First-principles data

## hexagonal PdAg (No. 187)
OFR2 results
unit cell volume (2 atoms): 31.19 Å³

## La3MgN (Pm-3m)
r2SCAN+rVV10 results
unit cell volume: 137.6 Å³
number of atoms in the cell: 5